{"compound": "Mg1 Np2 Rb2 S6", "space_group": "C2/m, monoclinic", "system": "Np-237 Mossbauer data", "method": "r²SCAN+rVV10", "Np isomer shift relative to NpAl2 [mm/s]": -5}
{"compound": "Cd1 K4 Np3 O12", "space_group": "Im-3m, cubic", "system": "Np-237 Mossbauer data", "method": "r²SCAN", "Np isomer shift relative to NpAl2 [mm/s]": -61}
{"compound": "Cr1 Np1 O6 Ra2", "space_group": "Fm-3m, cubic", "system": "Np-237 Mossbauer data", "method": "r²SCAN", "Np isomer shift relative to NpAl2 [mm/s]": -36}
{"compound": "Ba3 Cr2 Np1 O9", "space_group": "P-3m1, trigonal", "system": "Np-237 Mossbauer data", "method": "r²SCAN", "Np isomer shift relative to NpAl2 [mm/s]": -60}